r2SCAN predicts that Nd2MoC2 [P42/mnm] has a reflectance (450 nm) of 42 %, a reflectance (550 nm) of 43 %, a reflectance (633 nm) of 47 % and a reflectance (650 nm) of 48 %.